Calculated properties

With r2SCAN meta-GGA, we obtain for Ca3Pt2Au in No. 65 a rigidity modulus of 31.0 GPa, a modulus of elasticity of 81.1 GPa, a transverse contraction ratio of 0.31, a mass density of 9.01 g cm⁻³, an incompressibility K of 69.6 GPa and a universal anisotropy index A^U of 0.06.
With r2SCAN meta-GGA, we obtain for YAuZn2 in No. 63 a rigidity modulus of 32.0 GPa, a modulus of elasticity of 86.4 GPa, a transverse contraction ratio of 0.35, a mass density of 9.22 g cm⁻³, an incompressibility K of 94.4 GPa and a universal anisotropy index A^U of 0.99.
Calculations on Y4PS3 in No. 139 with r2SCAN meta-GGA yield a rigidity modulus of 57.3 GPa, a modulus of elasticity of 143 GPa, a transverse contraction ratio of 0.25, a mass density of 4.65 g cm⁻³, an incompressibility K of 96.3 GPa and a universal anisotropy index A^U of 1.2.
Calculations on MnSb4SeS6 in No. 12 with r2SCAN+rVV10 yield a rigidity modulus of 19.3 GPa, a modulus of elasticity of 48.3 GPa, a transverse contraction ratio of 0.25, a mass density of 4.66 g cm⁻³, an incompressibility K of 28.5 GPa and a universal anisotropy index A^U of 2.3.
With r2SCAN meta-GGA, we obtain for Ti6Cr6Ge5Sb in No. 189 a rigidity modulus of 79 GPa and a modulus of elasticity of 193 GPa.
With r2SCAN meta-GGA, we obtain for SrCaAu2As2 in No. 164 a rigidity modulus of 34.5 GPa, a modulus of elasticity of 88.2 GPa, a transverse contraction ratio of 0.28, a mass density of 7.90 g cm⁻³, an incompressibility K of 61.0 GPa and a universal anisotropy index A^U of 0.71.
Calculations on Ta3Te4 in No. 176 with r2SCAN meta-GGA yield a rigidity modulus of 41 GPa and a modulus of elasticity of 103 GPa.
With r2SCAN+rVV10, we obtain for KAl2GeAs in No. 14 a rigidity modulus of 32 GPa and a modulus of elasticity of 78 GPa.